DFT results

alpha-Tl by BLYP => unit cell volume 72.31 Å³, number of atoms in the cell 2, volume per atom 36.16 Å³
VReF₆ (P4/mmm) by r²SCAN+U => cell volume 127.1 Å³, number of atoms in the cell 8, volume per atom 15.89 Å³